Simulation summary

formula; symmetry; method; remark; ω_max(Γ) [cm-1]
NbIr3Al2; P4/mmm, no. 123; GGA-PBEsol; without LO-TO splitting; 406
UFe2Ge2; I4/mmm, no. 139; r²SCAN; without LO-TO splitting; 254